Compound; Space group; Case; Method; Remark; Result
baddeleyite-type hafnium(IV) oxide; -; scandium-magnesium pair (Sc_Hf–Mg_Hf); PBE0; "the host may rearrange around Mg_Hf–Sc_Hf(+1); the host may rearrange around Mg_Hf(+1)"; pair binding energy ((Mg_Hf–Sc_Hf)^+ from Mg_Hf^+ + Sc_Hf^0, positive means attraction) 0.57 eV
PbGe; #25; -; r2SCAN meta-GGA; -; wavenumber of the lowest-lying optical phonon at the Brillouin zone centre (negative if imaginary) 16.79 cm^-1
Sr2AuZn; P21/m; -; r2SCAN meta-GGA; -; "Sr-4d N(E_F) per eV per Sr atom 0.71; Au-5d N(E_F) per eV per Au atom 0.046; Zn-3d N(E_F) per eV per Zn atom 0.004"
Sc4SeS3Cl4; #42; -; rVV10; -; formation energy -2.1 eV per atom
Ba3Si2B6O16; P-1; B vacancy, site 2i at 0.48 0.09 0.25; r2SCAN with HSE06 band edges; further charges may be stable; "(0/+) thermodynamic transition level above the valence band edge 1.65 eV; (0/+) thermodynamic transition level below the conduction band edge 5.72 eV; (-/0) thermodynamic transition level above the valence band edge 2.03 eV; (-/0) thermodynamic transition level below the conduction band edge 5.34 eV; (2-/-) thermodynamic transition level above the valence band edge 2.48 eV; (2-/-) thermodynamic transition level below the conduction band edge 4.89 eV"
CaAuZn2Pb; #107; -; optB88-vdW; -; formation energy -0.4 eV per atom
TlSrTiBr6; Cc; -; HSE06 hybrid DFT; -; theoretical band gap 2.6 eV
GaNbWS5; #186; -; r2SCAN+rVV10; -; formation energy -0.8 eV per atom
ZnSnSbAs; #24; evaluated at temperature T = 600 K; r2SCAN+rVV10; -; "κ_L along a in a single 100 nm grain 3.0 W/(m·K); κ_L ∥ b (within one 100 nm grain) 2.9 W/(m·K); κ_L along c in a single 100 nm grain 2.6 W/(m·K)"
Pt3Cu2Ge; #65; constrained to the Ni3Cu2Ge lattice; DFT (PBEsol); without LO-TO splitting; ω_max(Γ) 348 cm^-1
C10H16N2S2; #2; under 1 GPa; vdW-DF2; -; harmonic mean of the directional hole effective masses 1.569 m_e
Y4AsTe2Se; P2/m; (111) surface, ending in 2 Y over AsTe2Se; r2SCAN+rVV10; -; isotropic surface stress f (tensile positive) 1.6 N/m
Y2ScP3; I4/mmm; -; r2SCAN meta-GGA; -; V/N 22 A^3/atom
Na6OTe2; #164; -; MS0; doubtful: it includes the strain energy of another functional's geometry; formation energy -1.1 eV per atom
Fe2MoAl; Fm-3m; -; PBEsol+DMFT at 600 K with a fixed double counting; -; proportion of states on the magnetic ions at the poorer edge of the DMFT band gap, defined as 0 if the gap is absent or set by a broad band 0.00 %
C14 Laves phase ThMn2; P63/mmc; -; r2SCAN meta-GGA; -; Th magnetic moment 0.04 μ_B
ScZr2Ru5Si2; #127; -; r2SCAN meta-GGA; -; "EFG tensor eigenvalue V_zz for Sc 0.17 ×10²¹ V/m²; asymmetry parameter of the electric field gradient at Sc 0.00; magnitude of the Sc quadrupole coupling constant 0.901 MHz; highest zero-field quadrupole resonance frequency of the Sc nuclei 0.193 MHz; EFG tensor eigenvalue V_zz for Zr -4.17 ×10²¹ V/m²; asymmetry parameter of the electric field gradient at Zr 0.89"
GeNbO; #139; -; r2SCAN meta-GGA; -; "ρ_calc 7.52 g/cm3; ΔE vs. competing phases 404 meV per atom; energy of cohesion 5.54 eV per atom; density of states at the Fermi level 0.21 per eV per atom"
tetragonal AgGaTe2 (110)/cubic InAs (110) stack; -; -; r2SCAN+rVV10; -; "reversible work per unit area to separate the interface into two free surfaces 1.01 J m⁻²; shortest cross-interface distance d_min 2.44 Å; interfacial dipole 0.10 eV"
Zr2PdSe6; C2/m; (100) surface, 9.9 Å film; DFT (PBEsol); -; surface electron affinity (EA) 4.8 eV
Sc5MgRu4; #123; -; r2SCAN meta-GGA; -; resistivity × MFP, worst axis 11.5 ×10⁻¹⁶ Ω m²
AgZnRhF6; P-31c; electrons; r2SCAN + spin-orbit coupling; The electrons are so heavy that they may hop rather than move in bands, which the calculation assumes; "thermopower at 600 K for a doping level of 1e+18 cm⁻³ -837 μV K⁻¹; thermopower at 600 K for a doping level of 1e+19 cm⁻³ -639 μV K⁻¹; thermopower at 600 K for a doping level of 1e+20 cm⁻³ -441 μV K⁻¹; thermopower at 600 K for a doping level of 1e+21 cm⁻³ -242 μV K⁻¹"
Rb2MoO2F4; #40; oxygen-on-fluorine antisite (O_F), Wyckoff position 4b at (0.25, 0.02, 0.46); r2SCAN with HSE06 band edges; further charges may be stable; "unpaired-electron count n_unp at a net charge of +1 0.00; unpaired-electron count n_unp at a net charge of 0 1; unpaired-electron count n_unp at a net charge of -1 0.00"
perovskite gadolinium scandium oxide; -; uniaxially strained by -3% along [001], zero transverse strain; DFT (PBEsol); -; wavenumber of the lowest-lying optical phonon at the Brillouin zone centre (negative if imaginary) 85.26 cm^-1